DFT results

According to r2SCAN, CuTmCaSe3 (No. 63) has a hole mass (along c) of 0.61 m_e, a hole mass (along a) of 0.84 m_e and a hole mass (along b) of 2.1 m_e.
According to r²SCAN+U, NdMn2O5 (Pbam) (at 600 K) has a lattice thermal conductivity within one 100 nm grain (a) of 3.0 W/(m K), a lattice thermal conductivity within one 100 nm grain (b) of 4.2 W/(m K) and a lattice thermal conductivity within one 100 nm grain (c) of 5.1 W/(m K).
At the r²SCAN+rVV10 level, a (0001)-oriented Bi2AsTe2SI3 surface (No. 156) shows a surface energy of 0.1 J/m².
According to r²SCAN+rVV10, 2H-lanthanum dibromide has a formation energy of -2.1 eV per atom.